ordered Mg0.2Cd0.6Zn0.2S0.6Se0.4 (Cm); PET-OMAD-S (machine-learned potential); bulk modulus B0 57 GPa